Simulation summary

crystal  space group  theory  result
Hf$_{2}$VTa$_{2}$C$_{5}$  Cm  MACE-MPA-0 (machine-learned potential)  cell volume 225.0 Å³; number of atoms in the cell 20
RbWO3  Pm-3m  PET-MAD-S 1.6 (machine-learned potential)  unit cell volume 62.62 Å³; number of formula units Z 1; volume per atom 12.53 Å³
Zn$_{3}$S$_{2}$Te  Imm2  MACE-MPA-0 (machine-learned potential)  unit cell volume 275.4 Å³; number of atoms in the cell 12
Ta$_{4}$MoSe$_{10}$  Cm  BEEF-vdW  cell volume 707.1 Å³; number of atoms in the cell 30
YAl$_{2}$InN$_{4}$  C2/m  DFT-LDA  unit cell volume 169.6 Å³; number of atoms in the cell 16
cubic CsCdCl3  Pm-3m  GGA-PBEsol  cell volume V 141.3 Å³; number of atoms in the cell 5
Pd$_{2}$CuZn  C2/m  r2SCAN meta-GGA  unit cell volume 110.4 Å³; number of atoms in the cell 8
Mo4SSeTe6  Pm  rev-vdW-DF2  unit cell volume 286.5 Å³; number of formula units Z 1
L12 CuAu$_{3}$  -  GGA-PBEsol  conventional cell volume (Z = 1) 62.72 Å³; volume per atom 15.68 Å³
Bi$_{2}$SnO$_{4}$  P1  r2SCAN+rVV10  volume of the conventional unit cell (70 atoms) 1184 Å³
NaAlTe$_{2}$  C2  r2SCAN meta-GGA  unit cell volume 606.6 Å³; number of formula units Z 4; volume per atom 37.91 Å³
Ca$_{2}$YO$_{3}$  I4/mmm  r2SCAN+rVV10  cell volume (12 atoms) 162.8 Å³
cubic Tl$_{2}$SiF$_{6}$  -  r2SCAN meta-GGA  cell volume V (36 atoms) 596.3 Å³; volume per atom 16.56 Å³
ordered In$_{0.25}$Ga$_{0.5}$Al$_{0.25}$As  I-4  r2SCAN meta-GGA  unit cell volume (16 atoms) 385.4 Å³
Nb$_{3}$Se$_{2}$Te$_{4}$  P3m1  BEEF-vdW  unit cell volume (9 atoms) 246.2 Å³
Ho2Ac(OH)9  P63/m  r2SCAN meta-GGA  cell volume 393.1 Å³; number of atoms in the cell 42
Li$_{16}$Cu$_{5}$Al$_{11}$  I-43m  r2SCAN meta-GGA  volume of the conventional unit cell 1841 Å³; number of atoms in the cell 128
ordered GaAlTe$_{0.5}$Se$_{2.5}$  P1  r2SCAN meta-GGA  unit cell volume 262.2 Å³; number of atoms in the cell 10
cubic perovskite KMnF$_{3}$  Pm-3m  HSEsol  unit-cell volume 71.70 Å³; number of formula units Z 1
CoIr$_{2}$SeS$_{3}$  R-3m  r2SCAN+rVV10  volume of the unit cell (hexagonal axes, 42 atoms) 740.9 Å³
BaMg$_{2}$PNO$_{8}$  P3  MACE-MPA-0+D3(BJ) (machine-learned potential)  volume of the conventional unit cell (Z = 1) 191.4 Å³; volume per atom 14.73 Å³
GaAlSbAs  Cm  vdW-DF2  unit cell volume (8 atoms) 230.4 Å³; volume per atom 28.80 Å³
beta-HfNBr  R-3m  r2SCAN meta-GGA  unit cell volume (hexagonal axes) 342.9 Å³; number of formula units Z 6
Ga$_{2}$AlN$_{2}$As  P3m1  GGA-PBEsol  volume of the conventional unit cell (Z = 1) 84.76 Å³; volume per atom 14.13 Å³